DFT results

Crystal; Space group; Method; Result
ScTiPt2; P4/mmm; r2SCAN; "cell volume V 134.7 Å³; number of formula units Z 2"
TiPtSe2Te2; Cm; rev-vdW-DF2; cell volume V (12 atoms) 285.3 Å³
germanium dioxide; C2/m; HSE06; "cell volume V 175.5 Å³; number of atoms in the cell 18; volume per atom 9.750 Å³"
Cu2CdSiSeSTe2; P1; MACE-MPA-0 (machine-learned potential); "cell volume V 200.5 Å³; number of atoms in the cell 8"
InSb2Ga6Al3P12; C2; r2SCAN; "cell volume V 1047 Å³; number of formula units Z 2"
CaAgSn; P-6m2; r2SCAN; cell volume V (Z = 3) 221.0 Å³
zincblende magnesium telluride; -; r2SCAN; cell volume V (Z = 4) 270.4 Å³
TiMoN; I4_1md; PBE; cell volume V (12 atoms) 146.3 Å³
ZrTa3Zn2; Fmm2; HSE06; "cell volume V 417.3 Å³; number of formula units Z 4"
Al3P2As; P3m1; PBEsol; cell volume V (Z = 1) 127.5 Å³
Na2AgInSe2; P-6m2; PBEsol; cell volume V (6 atoms) 136.3 Å³
Ge2Pb7C; R3m; PBEsol; "cell volume V (hexagonal axes, 30 atoms) 970.5 Å³; volume per atom 32.35 Å³"
CsHg4As3; P4/mmm; PBE; cell volume V (8 atoms) 233.8 Å³
Zr2SOH2Br2; Pm; r²SCAN+D3(BJ); cell volume V (8 atoms) 137.0 Å³
Ti2V3Mo2; C2/m; HSE06; "cell volume V 204.7 Å³; number of atoms in the cell 14; volume per atom 14.62 Å³"
Ta3Nb3Sn2; R32; MACE-MPA-0 (machine-learned potential); "cell volume V (hexagonal axes) 448.8 Å³; number of formula units Z 3"